First-principles data

## CsZn4P2As in P4/mmm
DFT (LDA) results
cell volume: 166.0 Å³
number of atoms in the cell: 8
volume per atom: 20.74 Å³

## MgZnCd5Te7 in Cm
PET-OMAD-S (machine-learned potential) results
cell volume: 928.2 Å³
number of formula units Z: 2

## AuCu5In2 in I4/mmm
optPBE-vdW results
cell volume: 248.1 Å³
number of formula units Z: 2

## CaAg5Mg in I-4m2
LAK results
cell volume: 303.1 Å³
number of formula units Z: 2